hybrid DFT (HSE06) gives RuCoAl2 (space group P4/mmm) a calculated bandgap of 0.00 eV.
LDA (VWN) predicts that SnAs2Te4 (space group R-3m, rhombohedral) has a calculated bandgap of 0.19 eV.